DFT results

| compound | symmetry | system | method | remark | result | experiment |
|---|---|---|---|---|---|---|
| beta-CaB4O7 | - | at 600 kelvin | r²SCAN | - | frequency below which heat is carried (50%) 211 cm-1; frequency below which heat is carried (90%) 700 cm-1 | - |
| Ir5Pt3 | P4/mmm | P = 7.5 GPa | HSE | - | lowest optical phonon at the zone centre (negative if imaginary) 52.54 cm⁻¹ | - |
| BeCdGe2P4 | I-4 | - | r²SCAN shifted to the HSE06 gap | - | refractive index at long wavelengths 3.12; electronic permittivity 9.71; refractive index at 589 nm 3.60; birefringence at long wavelengths 0.038; birefringence at 589 nm 0.079; onset of direct absorption at 1 per μm 2.14 eV | - |
| SrO4 | C2/c | - | LAK | doubtful: it includes the strain energy of another functional's geometry | formation energy -1.2 eV/atom | - |
| AuIn | P-1 | - | GGA-PBEsol | - | formation energy -0.2 eV/atom | AuIn (phase not stated): formation enthalpy = -10.8 kcal/mol (298.15 K) |
| MgCd3SeTe3 | Amm2 | - | PET-OMat-S (machine-learned potential) | - | shear modulus (Hill average) 12.73 GPa; Young's modulus (Hill average) 34.15 GPa; highest zone-centre vibration of the computed cell 253.6 cm⁻¹; Poisson's ratio (Hill average) 0.341; longitudinal speed of sound in a polycrystal 3.250 km/s; transverse speed of sound in a polycrystal 1.597 km/s | - |
| SrNi2GeP | I4mm | - | r²SCAN | - | absorption of a small sphere in water (400 to 700 nm) 25 μm²/μm³; absorption of a small sphere in water (700 to 1350 nm) 7.8 μm²/μm³ | - |
| BeHgZn2S4(11-20) slab | R3m | d_slab = 3.8 Å | HSE | - | surface electron affinity 3.3 eV | - |
| Co2B | I4/mcm | P-for-B substitution (P(B)), dopant: P, 12.5% | GGA-PBEsol | - | density of states within about 0.4 eV of the Fermi level 1.064 states/eV per atom; spin polarisation near the Fermi level -45.26 %; net spin moment of the cell 13.5 μB; largest spin moment on one atom 0.975 μB | - |
| Ag3Sn(001)/PbZrO3(011) interface | - | - | r²SCAN+rVV10 | this method failed a lab check: work of separation | work of separation 0.598 J/m² | - |
| Zn3AsI2Cl | Pm | - | r²SCAN+rVV10 | - | volume 28 Å³/atom | - |
| α-Fe2O3 | R-3c | - | optB86b-vdW | in its own antiferromagnetic order | net magnetic moment 0.0 μB/atom | saturation moment per atom = 0.002 μB (α (hematite), in a saturating field, along perpendicular to [111], weak ferromagnetic moment of canted antiferromagnet) |
| Ca3GaAs3 | P63/m | - | r²SCAN+rVV10 | - | nearest neighbours (Ga–As) 2.39 Å; nearest neighbours (Ca–As) 2.89 Å | - |
| IrCo7 | Fm-3m | - | r²SCAN+rVV10 | - | net magnetic moment 1.8 μB/atom | - |
| Mg6S4SeTe | Cm | - | r²SCAN | - | volume 25 Å³/atom | - |
| rhombohedral CsGeBr3 | R3m | - | r²SCAN + SOC | - | undoped conductivity over relaxation time (600 K) 2.3e-05 ×10¹⁸ per Ω m s; undoped conductivity over relaxation time (900 K) 0.0022 ×10¹⁸ per Ω m s | - |
| Sr3AlP3 | Cmce | - | r²SCAN+rVV10 with HSE06 band edges | - | p type limit above valence band 0.02 eV; n type limit below conduction band -0.17 eV | - |
| PdBi2 contact to 1L MoS2 | - | - | r²SCAN+rVV10 with HSE06 band edges | this method failed a lab check: a barrier's change between two contacts, against spectra | electron barrier 0.235 eV; hole barrier 1.843 eV | - |
| C8H13CuN5O7 | P-1 | - | r²SCAN+rVV10 | - | field gradient Vzz (Cu) -14.8 ×10²¹ V/m²; field gradient's asymmetry (Cu) 0.12; quadrupole coupling size (Cu) 78.7 MHz; highest NQR line (Cu) 39.5 MHz | - |
| Ba2Si3O8(001) slab | P21 | outermost layer O, subsurface Ba, from the bulk band edges | HSE | - | surface electron affinity 0.1 eV | - |
| In4Al5Sb9 | I-4m2 | - | r²SCAN+rVV10 | - | net magnetic moment 0.0 μB/atom | - |
| La2IrAgGa | P21/m | - | r²SCAN | - | formation energy -0.6 eV/atom | - |
| CaSn2O5 | C2/c | - | HSE | - | calculated smallest direct gap 3.314 eV | - |
| K2LiVF6 | Fm-3m | - | r²SCAN+U | - | magnetisation 0.18 T | - |